Computed values

## orthorhombic Sb₂Se₃ [Pnma, no. 62], Sb vacancy defect, 4c position, (x, y, z) = (0.03, 0.25, 0.17)
r2SCAN+rVV10 with HSE06 band edges results
remark: further charges may be stable
ZPL position for hole capture by a center of charge 0: 1.03 eV
d_FC (hole capture, initial charge state 0): 0.59 eV
mean phonon energy ħω for hole capture at q = 0: 10 meV
lower bound on the electron–phonon coupling strength (Huang–Rhys S) for hole capture at defect charge 0: 61.0
classical hole capture barrier (q = 0): 0.08 eV
peak photon energy emitted if hole capture by the 0 charge state is radiative: 0.44 eV

## RbSmMo₂O₈ [Pbcn, no. 60], Mg-for-Sm substitution
r2SCAN with HSE06 band edges results
zero-phonon line for electron capture in charge state 0: 3.49 eV
lattice reorganization energy λ (e⁻ capture, initial q = 0): 1.48 eV
mean phonon energy ħω for electron capture at q = 0: 61 meV
classical activation energy for non-radiative electron capture by a centre of charge 0: 0.68 eV
emission peak energy for radiative electron capture in charge state 0: 2.01 eV
full width at half maximum of the emission band at 300 K for electron capture at charge 0: 0.78 eV

## zinc-blende GeSi [F-43m], Na on Ge's site
r2SCAN with HSE06 band edges results
remark: further charges may be stable
ZPL position for hole capture by a center of charge -2: 0.73 eV
mean phonon energy ħω for hole capture at q = -2: 25 meV

## Sc3GaO6 [R-3], Mg on Sc's site
r2SCAN with HSE06 band edges results
remark: further charges may be stable
zero-phonon line for electron capture in charge state 0: 5.19 eV
lattice reorganization energy λ (e⁻ capture, initial q = 0): 1.13 eV
mean phonon energy ħω for electron capture at q = 0: 58 meV
lower bound on the Huang–Rhys factor S for electron capture in charge state 0: 19.4
classical activation energy for non-radiative electron capture by a centre of charge 0: 3.65 eV
emission peak energy for radiative electron capture in charge state 0: 4.06 eV

## Tb3WO6(BO3) [P63], interstitial O
r2SCAN with HSE06 band edges results
ZPL position for hole capture by a center of charge -2: 2.76 eV
classical hole capture barrier (q = -2): 0.26 eV

## Ca4TiN4 [P-1], Co on Ti's site
r2SCAN with HSE06 band edges results
ZPL position for hole capture by a center of charge -1: 1.70 eV
d_FC (hole capture, initial charge state -1): 0.46 eV
mean phonon energy ħω for hole capture at q = -1: 57 meV
lower bound on the electron–phonon coupling strength (Huang–Rhys S) for hole capture at defect charge -1: 8.1
classical hole capture barrier (q = -1): 0.84 eV
peak photon energy emitted if hole capture by the -1 charge state is radiative: 1.24 eV

## ordered Hf₀.₅Zr₀.₅O₂ [Cmmm, no. 65], Fe-for-Hf substitution
r2SCAN with HSE06 band edges results
ZPL position for hole capture by a center of charge -2: 3.35 eV
d_FC (hole capture, initial charge state -2): 0.87 eV
mean phonon energy ħω for hole capture at q = -2: 69 meV
lower bound on the electron–phonon coupling strength (Huang–Rhys S) for hole capture at defect charge -2: 12.5
peak photon energy emitted if hole capture by the -2 charge state is radiative: 2.49 eV

## BaTi₂F₁₀ [C2/c, no. 15], Ga-for-Ti substitution
r2SCAN with HSE06 band edges results
remark: further charges may be stable
zero-phonon line for electron capture in charge state 0: 4.05 eV
lattice reorganization energy λ (e⁻ capture, initial q = 0): 2.57 eV
mean phonon energy ħω for electron capture at q = 0: 43 meV
lower bound on the Huang–Rhys factor S for electron capture in charge state 0: 59.5
classical activation energy for non-radiative electron capture by a centre of charge 0: 0.21 eV
emission peak energy for radiative electron capture in charge state 0: 1.48 eV

## Li₂W₂O₇ [P1̄, no. 2], Cl-for-O substitution, Wyck. 2i, x/a = 0.08, y/b = 0.71, z/c = 0.87
r2SCAN with HSE06 band edges results
remark: further charges may be stable
ZPL position for hole capture by a center of charge 0: 3.60 eV
d_FC (hole capture, initial charge state 0): 0.84 eV
mean phonon energy ħω for hole capture at q = 0: 81 meV
lower bound on the electron–phonon coupling strength (Huang–Rhys S) for hole capture at defect charge 0: 10.3
classical hole capture barrier (q = 0): 2.26 eV
peak photon energy emitted if hole capture by the 0 charge state is radiative: 2.76 eV

## R-Nb₂O₅, Mo-for-Nb substitution
hybrid DFT (HSE06) results
ZPL position for hole capture by a center of charge 0: 2.65 eV
d_FC (hole capture, initial charge state 0): 1.12 eV
mean phonon energy ħω for hole capture at q = 0: 89 meV
lower bound on the electron–phonon coupling strength (Huang–Rhys S) for hole capture at defect charge 0: 12.5
classical hole capture barrier (q = 0): 0.53 eV
peak photon energy emitted if hole capture by the 0 charge state is radiative: 1.54 eV

## ordered Ge₀.₇₅Si₀.₂₅O₂ [P3₂21, no. 154], Sb-for-Ge substitution, Wyckoff site 3a, x = 0.27, y = 0, z = 2/3
r2SCAN with HSE06 band edges results
ZPL position for hole capture by a center of charge 0: 3.72 eV
d_FC (hole capture, initial charge state 0): 1.46 eV
mean phonon energy ħω for hole capture at q = 0: 76 meV
lower bound on the electron–phonon coupling strength (Huang–Rhys S) for hole capture at defect charge 0: 19.2
classical hole capture barrier (q = 0): 0.88 eV
peak photon energy emitted if hole capture by the 0 charge state is radiative: 2.26 eV

## AgZn₂InTe₄ [I4̄2m, no. 121], F-for-Te substitution
r2SCAN+rVV10 with HSE06 band edges results
ZPL position for hole capture by a center of charge 0: 1.09 eV
d_FC (hole capture, initial charge state 0): 0.62 eV
mean phonon energy ħω for hole capture at q = 0: 18 meV
lower bound on the electron–phonon coupling strength (Huang–Rhys S) for hole capture at defect charge 0: 33.6
classical hole capture barrier (q = 0): 0.09 eV
peak photon energy emitted if hole capture by the 0 charge state is radiative: 0.47 eV

## Hf₃O₃N₂ [Cm, no. 8], S-for-N substitution, 2a (0.62, 0, 0.69)
r2SCAN with HSE06 band edges results
ZPL position for hole capture by a center of charge -2: 3.62 eV

## ordered Hf₀.₇₅Zr₀.₂₅O₂ [P1̄, no. 2], O vacancy defect, Wyck. 2i, x/a = 0.43, y/b = 0.35, z/c = 0.83
r2SCAN with HSE06 band edges results
remark: further charges may be stable
ZPL position for hole capture by a center of charge +1: 3.47 eV
d_FC (hole capture, initial charge state +1): 1.10 eV
mean phonon energy ħω for hole capture at q = +1: 51 meV
lower bound on the electron–phonon coupling strength (Huang–Rhys S) for hole capture at defect charge +1: 21.4
classical hole capture barrier (q = +1): 1.27 eV
peak photon energy emitted if hole capture by the +1 charge state is radiative: 2.37 eV

## BaAl(BO₃)F₂ [P6̄2c, no. 190], Al vacancy defect
r2SCAN with HSE06 band edges results
zero-phonon line for electron capture in charge state -2: 4.89 eV
lattice reorganization energy λ (e⁻ capture, initial q = -2): 1.33 eV
mean phonon energy ħω for electron capture at q = -2: 86 meV
emission peak energy for radiative electron capture in charge state -2: 3.56 eV
full width at half maximum of the emission band at 300 K for electron capture at charge -2: 0.83 eV

## cubic antiperovskite K₃OI, Tm-for-K substitution
r2SCAN+rVV10 with HSE06 band edges results
remark: further charges may be stable
ZPL position for hole capture by a center of charge +1: 1.55 eV
d_FC (hole capture, initial charge state +1): 1.11 eV
mean phonon energy ħω for hole capture at q = +1: 18 meV
lower bound on the electron–phonon coupling strength (Huang–Rhys S) for hole capture at defect charge +1: 60.4
classical hole capture barrier (q = +1): 0.04 eV

## BaZnP₂O₇ [P1̄, no. 2], K-for-Ba substitution
r2SCAN with HSE06 band edges results
remark: further charges may be stable
zero-phonon line for electron capture in charge state 0: 5.02 eV
lattice reorganization energy λ (e⁻ capture, initial q = 0): 1.35 eV
mean phonon energy ħω for electron capture at q = 0: 91 meV
classical activation energy for non-radiative electron capture by a centre of charge 0: 2.48 eV
emission peak energy for radiative electron capture in charge state 0: 3.66 eV
full width at half maximum of the emission band at 300 K for electron capture at charge 0: 0.85 eV

## CsTaB₂O₆ [Pmn2₁, no. 31], Ti-for-Ta substitution
r2SCAN with HSE06 band edges results
remark: further charges may be stable
zero-phonon line for electron capture in charge state 0: 3.57 eV
lattice reorganization energy λ (e⁻ capture, initial q = 0): 1.55 eV
mean phonon energy ħω for electron capture at q = 0: 71 meV
lower bound on the Huang–Rhys factor S for electron capture in charge state 0: 22.0
classical activation energy for non-radiative electron capture by a centre of charge 0: 0.65 eV
emission peak energy for radiative electron capture in charge state 0: 2.01 eV

## Tm₆UO₁₂ [R3̄, no. 148], Tm on the U site
r2SCAN with HSE06 band edges results
remark: further charges may be stable
zero-phonon line for electron capture in charge state -2: 2.18 eV
lattice reorganization energy λ (e⁻ capture, initial q = -2): 1.01 eV
mean phonon energy ħω for electron capture at q = -2: 46 meV
lower bound on the Huang–Rhys factor S for electron capture in charge state -2: 22.1
classical activation energy for non-radiative electron capture by a centre of charge -2: 0.34 eV
emission peak energy for radiative electron capture in charge state -2: 1.17 eV

## Cs₂Pd(N₃)₄ [P2₁/c, no. 14], O-for-N substitution, Wyckoff 4e, x = 0.23, y = 0.52, z = 0.08
r2SCAN with HSE06 band edges results
zero-phonon line for electron capture in charge state +1: 1.53 eV
classical activation energy for non-radiative electron capture by a centre of charge +1: 0.13 eV

## GeAsSe [Pnna, no. 52], Br-for-Se substitution
r2SCAN+rVV10 with HSE06 band edges results
remark: further charges may be stable
ZPL position for hole capture by a center of charge -1: 1.49 eV
d_FC (hole capture, initial charge state -1): 0.26 eV
mean phonon energy ħω for hole capture at q = -1: 18 meV
classical hole capture barrier (q = -1): 1.47 eV
peak photon energy emitted if hole capture by the -1 charge state is radiative: 1.23 eV
spectral width of the emission at T = 300 K (h⁺ capture, initial q = -1): 0.28 eV

## MgTi₂O₂(PO₄)₂ [P2₁/c, no. 14], N-for-O substitution, Wyckoff 4e, x = 0.26, y = 0.51, z = 0.18
r2SCAN with HSE06 band edges results
zero-phonon line for electron capture in charge state 0: 2.74 eV
lattice reorganization energy λ (e⁻ capture, initial q = 0): 1.32 eV
mean phonon energy ħω for electron capture at q = 0: 79 meV
lower bound on the Huang–Rhys factor S for electron capture in charge state 0: 16.6
classical activation energy for non-radiative electron capture by a centre of charge 0: 0.39 eV
emission peak energy for radiative electron capture in charge state 0: 1.43 eV

## Sr₄Cu₂O₇ [P2₁/c, no. 14], interstitial H atom
r2SCAN with HSE06 band edges results
ZPL position for hole capture by a center of charge 0: 1.51 eV
d_FC (hole capture, initial charge state 0): 0.33 eV
mean phonon energy ħω for hole capture at q = 0: 54 meV
lower bound on the electron–phonon coupling strength (Huang–Rhys S) for hole capture at defect charge 0: 6.2
classical hole capture barrier (q = 0): 1.04 eV
peak photon energy emitted if hole capture by the 0 charge state is radiative: 1.18 eV

## Sr₉Cu₂Zn₄O₁₄ [C2/m, no. 12], N-for-O substitution, Wyck. 4i, x/a = 0.08, y/b = 0, z/c = 0.59
r2SCAN with HSE06 band edges results
ZPL position for hole capture by a center of charge -1: 2.06 eV
d_FC (hole capture, initial charge state -1): 0.72 eV
mean phonon energy ħω for hole capture at q = -1: 45 meV
lower bound on the electron–phonon coupling strength (Huang–Rhys S) for hole capture at defect charge -1: 16.0
classical hole capture barrier (q = -1): 0.62 eV
peak photon energy emitted if hole capture by the -1 charge state is radiative: 1.34 eV